Computed values

## WPd3 intermetallic (space group #194)
HSE results
minimum optical phonon frequency ω_min at the Γ point (imaginary modes negative): 94.37 cm^-1